Q: What does LDA give for NbAs (space group I41md) (+5.4% shear strain between [100] and [001])?
A: The lowest zone-center optical phonon frequency (negative if imaginary) is 151.2 1/cm.

Q: What does PET-OMAD-S (machine-learned potential) give for Ti2SiGe (space group P2/m)?
A: The lowest zone-center optical phonon frequency (negative if imaginary) is 127.4 1/cm.

Q: What does PBEsol give for ordered Mg₀.₆Hg₀.₄Te (space group R3m) (at 1 GPa)?
A: The lowest zone-center optical phonon frequency (negative if imaginary) is 15.02 1/cm.

Task: estimate the r2SCAN result for Au₂CrO₂ (space group P3̄m1) (-1% biaxial strain in the (0001) plane).
Answer: lowest zone-center optical phonon frequency (negative if imaginary) 12.75 1/cm

Q: What does PBEsol give for Al₄As₂NP (space group P4̄2m)?
A: The lowest zone-center optical phonon frequency (negative if imaginary) is 101.1 1/cm.

Q: What does PET-OMat-S (machine-learned potential) give for ordered In₀.₄Al₀.₆P₀.₈As₀.₂ (space group R3m)?
A: The lowest zone-center optical phonon frequency (negative if imaginary) is 40.91 1/cm.

Q: What does HSE06 give for AuMoZr₂ (space group P4/mmm) (+0.75% shear strain between [100] and [001])?
A: The lowest zone-center optical phonon frequency (negative if imaginary) is 92.52 1/cm.

Q: What does r2SCAN give for SrAuCuGe2 (space group I-4m2) (+0.75% biaxial strain in the (001) plane)?
A: The lowest zone-center optical phonon frequency (negative if imaginary) is 19.52 1/cm.

Q: What does PET-OMat-S (machine-learned potential) give for ordered CdS₀.₅Te₀.₅ (space group Pmn2₁) (at 1.5 GPa)?
A: The lowest zone-center optical phonon frequency (negative if imaginary) is 30.13 1/cm.

Task: estimate the r2SCAN result for CaF₆Na₂Zn (space group Fm3̄m).
Answer: lowest zone-center optical phonon frequency (negative if imaginary) -139.2 1/cm, mean high-frequency relative permittivity 1.984, orientationally averaged refractive index in the long-wavelength limit 1.408 and double refraction (ne − no) 0.000

Q: What does PET-OMat-S (machine-learned potential) give for HfInZr (space group P4/nmm)?
A: The lowest zone-center optical phonon frequency (negative if imaginary) is 64.27 1/cm.

Q: What does PET-MAD-S 1.6 (machine-learned potential) give for CdHg3Zn2Se6 (space group P3m1)?
A: The lowest zone-center optical phonon frequency (negative if imaginary) is 18.01 1/cm, the lattice thermal conductivity at 300 K, averaged over x, y and z is 0.710 W/(m·K), the κph(300 K) perpendicular to the c axis is 0.852 W/(m·K), the c-axis lattice thermal conductivity at 300 K is 0.427 W/(m·K) and the lattice thermal conductivity (κxx + κyy + κzz)/3 at 300 K with one isotope per element is 0.716 W/(m·K).

Task: estimate the PET-OMat-S (machine-learned potential) result for Sn₂Y (space group I4₁/amd).
Answer: lowest zone-center optical phonon frequency (negative if imaginary) -48.94 1/cm

Task: estimate the PBEsol result for VP₂ (vanadium diphosphide) (space group C2/m) (-0.8% uniaxial strain along [001]).
Answer: lowest zone-center optical phonon frequency (negative if imaginary) 219.3 1/cm

Task: estimate the PET-OMAD-S (machine-learned potential) result for AgBaZn₂ (space group R3m).
Answer: lowest zone-center optical phonon frequency (negative if imaginary) 47.97 1/cm

Task: estimate the HSE06 result for AlFe₄Si₂V (space group R3̄m) (-0.75% biaxial strain in the (10-10) plane).
Answer: lowest zone-center optical phonon frequency (negative if imaginary) 229.1 1/cm

Task: estimate the PBEsol result for MoN₆W₅ (space group P6̄m2).
Answer: lowest zone-center optical phonon frequency (negative if imaginary) 45.39 1/cm

Task: estimate the PBEsol result for NbO₃Pb (space group Pm3̄m).
Answer: lowest zone-center optical phonon frequency (negative if imaginary) 31.82 1/cm

Q: What does PBEsol give for BrILi₄O (space group I4mm)?
A: The lowest zone-center optical phonon frequency (negative if imaginary) is 71.53 1/cm.

Q: What does PBEsol give for BiCu₂LaO₂Te₂ (space group P4mm) (on the lattice of LaYCu2O2Te2)?
A: The lowest zone-center optical phonon frequency (negative if imaginary) is 43.43 1/cm.